First-principles data

With AFQMC on cohesion (with the RPA's size correction), we obtain for RbSbTe2 (space group R-3m) a cohesive energy from auxiliary-field quantum Monte Carlo of 2.68 eV per atom and a ratio of the correlation contribution to the total cohesive energy of 68.4 %.